Within r2SCAN+U, MnIn2SbO8 (space group Cmmm) is found to have a magnetic moment per atom of 0.17 Bohr magnetons per atom.
Within HSE, K3As4OBr2Cl4F7 (space group P1) is found to have a magnetic moment per atom of 0.00 Bohr magnetons per atom.
Ac4CoCl5 (space group Immm) was studied in r2SCAN+rVV10, where its magnetic moment per atom equals 0.00 Bohr magnetons per atom.
Within r2SCAN+rVV10, CPN3 (space group Pnma) is found to have a magnetic moment per atom of 0.00 Bohr magnetons per atom.
Ti2Cu3 (space group Cmcm) (shear strain of +3% between the [001] and [100] directions) was studied in r²SCAN, where its magnetic moment per atom equals 0.29 Bohr magnetons per atom.
Within r2SCAN+rVV10, Rb2CuAmCl6 (space group C2/m) is found to have a magnetic moment per atom of 0.00 Bohr magnetons per atom.
Within r²SCAN, GdLuS3 (space group Cmcm) is found to have a magnetic moment per atom of 1.40 Bohr magnetons per atom.
NiAs-type CrSe (space group P63/mmc) was studied in r²SCAN, where its magnetic moment per atom equals 2.00 Bohr magnetons per atom.
Within r2SCAN+U, Rb3Mn2O8 (space group R-3m) is found to have a magnetic moment per atom of 0.08 Bohr magnetons per atom.
CsHf2N3 (space group I4/mmm) was studied in r²SCAN, where its magnetic moment per atom equals 0.00 Bohr magnetons per atom.
Mo9O26 (space group P2/c) was studied in r2SCAN+U (remark: the magnetic order is undecided), where its magnetic moment per atom equals 0.00 Bohr magnetons per atom.
ReCl3 (space group R-3m) was studied in r2SCAN+rVV10, where its magnetic moment per atom equals 0.00 Bohr magnetons per atom.
Within GGA-PBEsol, Cr4Ru8BeSn3 (space group Pm-3m) (remark: not the ground state) is found to have a magnetic moment per atom of 0.40 Bohr magnetons per atom.
MnCo2Al3 (space group P4/mmm) was studied in HSE12s, where its magnetic moment per atom equals 1.01 Bohr magnetons per atom.
Within r²SCAN, SrAg3Pd4O12 (space group Im-3) is found to have a magnetic moment per atom of 0.03 Bohr magnetons per atom.
The (11-20) surface of CoAl5 (space group P-3m1) (8.4 Å film) was studied in HISS, where its magnetic moment per atom equals 0.24 Bohr magnetons per atom.